[GGA-PBEsol] MgAgP in P4/nmm: unit cell volume = 103.6 Å³, number of atoms in the cell = 6
[r²SCAN] Ti₁₀Si₃Sb₃ in P6̄2m: unit cell volume = 272.3 Å³, number of formula units Z = 1, volume per atom = 17.02 Å³
[GGA-PBEsol] Mg₃Hg₅S₆Se₂ in P3m1: cell volume V = 402.8 Å³, number of atoms in the cell = 16
[MS2] CsRbCdZnF₆ in F4̄3m: unit cell volume = 638.8 Å³, number of atoms in the cell = 40